DFT results

ScMnAsO (P4/nmm, tetragonal), +−+− spin arrangement by HSE06 => largest spin moment on one atom 3.891 μB
LaNi2S4 (I41/a), spins alternating (110) planes by PBEsol (remark: doubtful) => largest spin moment on one atom 0.280 μB
LiVI3 (P63/mmc, hexagonal) by PBEsol+SOC (remark: not the ground state) => largest spin moment on one atom 2.603 μB, largest orbital moment on one atom, in size 0.026 μB
AmOBr, isolated sheet by WC => largest spin moment on one atom 5.691 μB